DFT results

Task: estimate the DFT-HSE06 result for N substituting for O adjacent to Ti substituting for Ga (NO–TiGa) in beta-gallium sesquioxide (remark: N_O–Ti_Ga(+4) may not be converged).
Answer: transition level above valence band (+4/+2) 0.55 eV and transition level below conduction band (+4/+2) 3.64 eV

Q: What does r2SCAN with HSE06 band edges give for a Mg vacancy (VMg) in B2C2Mg (No. 64) (at (0, 0.22, 0.49), Wyckoff 8f)?
A: The transition level above valence band (0/-1) is 0.06 eV, the transition level below conduction band (0/-1) is 1.83 eV, the transition level above valence band (-1/-2) is 0.22 eV and the transition level below conduction band (-1/-2) is 1.67 eV.

Q: What does DD-RSH-CAM give for a H interstitial (H_i) in P3ScSr3 (No. 14)?
A: The transition level above valence band (+1/-1) is 1.55 eV and the transition level below conduction band (+1/-1) is 1.13 eV.

Q: What does r2SCAN+rVV10 with HSE06 band edges give for a Te vacancy (VTe) in CuTe2Y (No. 156) (Wyckoff position 1b at (1/3, 2/3, 0.75)) (remark: further charges may be stable)?
A: The transition level above valence band (+2/0) is 0.22 eV and the transition level below conduction band (+2/0) is 0.91 eV.

Task: estimate the r2SCAN with HSE06 band edges result for Fe on Ga's site in beta-Ga2Se3 (Cc) (site 4a at 0.03 0.25 0.5).
Answer: transition level above valence band (0/-1) 1.07 eV and transition level below conduction band (0/-1) 1.04 eV

Task: estimate the DFT-r2SCAN result for Mg substituting for Hf adjacent to Ta substituting for Hf (MgHf–TaHf) in hafnium(IV) oxide (No. 29) (remark: the host may rearrange around Mg_Hf–Ta_Hf(+2); the host may rearrange around Mg_Hf–Ta_Hf(+1); a lower state of Mg_Hf–Ta_Hf(+2) may be missing).
Answer: transition level above valence band (+2/+1) -0.06 eV

Task: estimate the PBE0 result for N on O's site next to a vacancy of O in cubic Y2O3 (Ia-3) (remark: N_O–v_O(+5) may not be converged).
Answer: transition level above valence band (+5/+4) 0.81 eV

Q: What does r2SCAN with HSE06 band edges give for Na on Hf's site in Na5Hf2F13 (C2/m)?
A: The transition level above valence band (0/-1) is 2.71 eV, the transition level below conduction band (0/-1) is 6.31 eV, the transition level above valence band (-1/-2) is 3.24 eV, the transition level below conduction band (-1/-2) is 5.78 eV, the transition level above valence band (-2/-3) is 4.21 eV and the transition level below conduction band (-2/-3) is 4.82 eV.

Task: estimate the DFT-r2SCAN result for Ir substituting for Si (IrSi) in amorphous SiO2 (average over sites) (remark: the same calculation in HSE06 failed its lab check; a learned potential made the glass).
Answer: transition level above valence band (+1/0) 1.14 eV, transition level above valence band (0/-1) 3.62 eV and transition level above valence band (-1/-2) 5.40 eV

Task: estimate the r2SCAN with HSE06 band edges result for a S vacancy (VS) in hexagonal digallium trisulfide (at (0.0, 0.35, 0.87), Wyckoff 6a) (remark: further charges may be stable).
Answer: transition level above valence band (+2/0) 0.92 eV and transition level below conduction band (+2/0) 2.00 eV

Q: What does DFT-HSE06 give for S on Se's site in Ag2PSe3 (P212121) (site 4a at 0.24 0.2 0.79)?
A: The transition level above valence band (0/-2) is 1.83 eV and the transition level below conduction band (0/-2) is 0.05 eV.

Q: What does DFT-HSE06 give for N on O's site next to Si on Al's site in alpha-Al2O3 (R-3c)?
A: The transition level above valence band (0/-2) is 7.28 eV and the transition level below conduction band (0/-2) is 0.82 eV.